First-principles data

SrCdSbH in P4/nmm by r2SCAN → net moment per formula unit 0.00 μB
LiMg6GaO8 in Fm-3m by HSE06 → magnetic moment per formula unit 0.00 μB
orthorhombic sodium peroxide (Na2O2) in Cmce by PBE → magnetic moment 0.00 μB per formula unit
orthorhombic VTa4OsO3 in Amm2 by PBE → magnetic moment 0.00 μB/formula unit
orthorhombic VTi2Hf2N5 in Imm2 by revTPSS (remark: another spin order may be lower) → total spin moment per formula unit 1.16 μB
YB3O6 in P21 by r2SCAN → total spin moment 0.00 μB/formula unit
Pb2CoWO6 in Fm-3m by LDA (remark: another spin order may be lower) → net moment per formula unit 3.0 μB
tetragonal K5Sb2Br in I4/mcm by r2SCAN+rVV10 → magnetic moment 0.00 μB/formula unit
triclinic Zn9NiMn2 in P-1 by r2SCAN → magnetic moment per formula unit 0.00 μB
orthorhombic RuThC2 in Amm2 by r2SCANh → magnetic moment per formula unit 0.00 μB
monoclinic VTiLa2O6 in P21/c by r2SCAN+U → total spin moment 0.00 μB/formula unit
orthorhombic SnNiY in Pnma by r2SCAN+rVV10 → total spin moment 0.00 μB per formula unit